| Formula | Space group | System | Theory | Remark | Result |
|---|---|---|---|---|---|
| LiCdInBr4 | P21/m | - | r2SCAN+rVV10 | - | V_zz at the In nucleus -2.43 ×10²¹ V/m²; asymmetry parameter η of the In EFG tensor 0.14; In quadrupolar coupling constant C_Q (absolute value) 45.4 MHz; highest NQR transition frequency for In 7.56 MHz |
| Sr2CrN3 | P-1 | at 300 K | DFT-r2SCAN | - | grain-interior phonon thermal conductivity parallel to a at 100 nm grain size 2.2 W/m-K; b-axis lattice thermal conductivity of a single 100 nm grain 3.0 W/m-K; lattice contribution to the thermal conductivity along c within one grain of size 100 nm 3.2 W/m-K |
| CoGeON | P4/mmm | - | DFT-r2SCAN | - | formation energy -0.2 eV per atom |
| rhenium dioxide trifluoride (ReO2F3) | P21/c | - | r2SCAN+rVV10 shifted to the HSE06 gap | - | n(0) 1.88; optical permittivity ε_opt 3.52; index of refraction at 589 nm 1.92; long-wavelength birefringence 0.212; optical birefringence at 589 nm 0.235; reciprocal dispersive power 30 |
| hafnium monoboride (HfB) | R-3m | (0001) face | DFT-r2SCAN | - | surface formation energy 2.0 J/m^2 |
| TiAl(101) on MgAl2O4(001) (spinel structure) | - | - | r2SCAN+rVV10 | this method failed a lab check: a work of adhesion's change between two substrates | work of separation 0.790 J/m^2; work of adhesion W_ad (at most 2γ_metal) 0.786 J/m^2; θ_c 128 degrees |
| Ba2GaIrO6 | Fm-3m | - | DFT-r2SCAN | - | computed electronic band gap E_g with SOC included 0.00 eV |
| CrRuFeGa | F-43m | on the lattice of CrRuFeAl | DFT-PBEsol | - | computed electronic band gap 0.0 eV |
| Te-Si-As glass (23 at.% Si and 17 at.% As, balance Te) | - | - | r2SCAN+rVV10 | a learned potential made the glass | mass density (ρ) 4.668 g/cm³; tensile modulus 18.333 GPa; average number of nearest neighbors per atom 2.663; bond length (mean) 2.564 Å; formation energy relative to the pure elements 0.045 eV per atom |
| KRaTaS4 | P21/m | - | r2SCAN+rVV10 shifted to the HSE06 gap | - | n(0) 2.13; optical permittivity ε_opt 4.54; index of refraction at 589 nm 2.23; long-wavelength birefringence 0.060; optical birefringence at 589 nm 0.071; reciprocal dispersive power 15 |
| LiCo5Se8 | F-43m | - | DFT-r2SCAN | - | ⟨q_Bader⟩(Li) 0.86 e; ⟨q_Bader⟩(Co) 0.62 e; ⟨q_Bader⟩(Se) -0.49 e |
| CrFeNi2 | P4/mmm | - | DFT-r2SCAN | metallic, and in good metals electrons carry most of the heat | Pugh ratio (K/G) 1.86; longitudinal acoustic velocity 6.07 km/s; S-wave velocity V_S 3.39 km/s; mean acoustic wave velocity 3.78 km/s; T_D 500 K; minimum lattice contribution to the thermal conductivity 1.4 W/m-K |
| Rb2SiH6 | Fm-3m | -3% biaxial strain in the (111) plane, other dimensions held | DFT-PBEsol | - | E(ε) − E(0) 6.285 meV/atom; half-trace of the in-plane stress tensor (compression negative) -1.721 GPa |
| YTi2InC | P4/mmm | - | SOGGA | - | formation energy -0.5 eV per atom |
| P4O3S6 | P21/m | - | r2SCAN+rVV10 | - | P 3p orbital occupancy per atom 1.9; occupied P 3p band center relative to the valence band maximum -5.05 eV; O 2p orbital occupancy per atom 4.7; occupied O 2p band center relative to the valence band maximum -5.58 eV; S 3p orbital occupancy per atom 4.3; occupied S 3p band center relative to the valence band maximum -1.99 eV |
| Hf2BiP | P63/mmc | - | DFT-r2SCAN | - | N(E_F) including spin-orbit coupling 0.21 per eV per atom |